DFT results

PtTe2 [P-3m1, No. 164] was studied in DFT-PBEsol, where its cell volume V (3 atoms) equals 72.29 Å³.
Within DFT-r2SCAN, Re2RuB6 [Cmcm, No. 63] is found to have a cell volume V (Z = 4) of 323.3 Å³.
Within AM05, LuSc2InN [P4/mmm] is found to have a cell volume V of 91.20 Å³, a number of formula units Z of 1 and a volume per atom of 18.24 Å³.
HgTl2Te [R-3m, No. 166] was studied in r²SCAN+rVV10, where its cell volume V (hexagonal axes) equals 385.1 Å³ and its number of formula units Z equals 3.
Within rev-vdW-DF2, PbSnCTe [R3m] is found to have a cell volume V (hexagonal axes, 12 atoms) of 301.3 Å³.
Within PET-MAD-S 1.6 (machine-learned potential), corundum-type In2O3 is found to have a cell volume V (hexagonal axes, 30 atoms) of 382.1 Å³ and a volume per atom of 12.74 Å³.
Within vdW-DF3-opt1, L12 Pt3In [Pm-3m, No. 221] is found to have a cell volume V of 64.36 Å³ and a number of formula units Z of 1.
Within DFT-HSE06, KGaS2 [I4/mcm, No. 140] is found to have a cell volume V of 378.9 Å³ and a number of atoms in the cell of 16.
Within SevenNet-l3i5 (machine-learned potential), γ-TiCu [P4/nmm, No. 129] is found to have a cell volume V (4 atoms) of 57.53 Å³ and a volume per atom of 14.38 Å³.
Within DFT-PBEsol, SnPtO4 [P2/m, No. 10] is found to have a cell volume V (6 atoms) of 68.68 Å³.
CaTaP2 [R-3m, No. 166] was studied in r²SCAN+SOC, where its cell volume V (hexagonal axes, Z = 3) equals 230.6 Å³.
SrYB2O6 [R-3, No. 148] was studied in rMS-RPBEl, where its cell volume V (hexagonal axes) equals 418.3 Å³ and its number of atoms in the cell equals 30.